{"compound": "RbSrInO3", "space_group": "No. 63", "method": "r2SCAN", "electron occupation of the 4p subshell per rubidium atom": 5.9, "mean energy of the filled rubidium 4p states measured from the valence band edge [eV]": -10.19, "electron occupation of the 5s subshell per indium atom": 0.6, "mean energy of the filled indium 5s states measured from the valence band edge [eV]": -4.05, "electron occupation of the 5p subshell per indium atom": 0.8, "mean energy of the filled indium 5p states measured from the valence band edge [eV]": -2.14}